Calculated properties

| formula | space group | method | result |
|---|---|---|---|
| Y<sub>3</sub>Rh<sub>7</sub>Zn<sub>2</sub> | R-3m, #166 | r2SCAN | shortest Rh–Zn distance 2.55 angstrom; minimum Rh–Rh interatomic distance 2.60 angstrom; shortest Y–Rh distance 3.03 angstrom; shortest Y–Zn distance 3.09 angstrom |
| C10H10ClNO4 | P21/m | r2SCAN+rVV10 | shortest H–N distance 1.02 angstrom; shortest C–H distance 1.08 angstrom; shortest H–O distance 1.19 angstrom; shortest C–O distance 1.25 angstrom; minimum C–C interatomic distance 1.34 angstrom; shortest C–Cl distance 1.74 angstrom |